{"formula": "cubic Y₄Si₃", "sg": "I4̄3d, No. 220", "xc": "r2SCAN, with independent particles", "film extinction coefficient at 248 nm": 2.06, "Re(ñ) of the film at 248 nm": 1.92}